Simulation summary

Q: What does DFT-r2SCAN give for η-Ti₃NiAl₂O?
A: The D(E_F) is 0.52 per eV per atom.

Q: What does DFT-r2SCAN give for La2CeYN4 [P2/m]?
A: The D(E_F) is 0.42 per eV per atom.

Task: estimate the DFT-r2SCAN result for hexagonal PrCuAl [P6̄2m].
Answer: D(E_F) 0.63 per eV per atom

Task: estimate the DFT-r2SCAN result for ScHfZn4 [F-43m].
Answer: D(E_F) 0.50 per eV per atom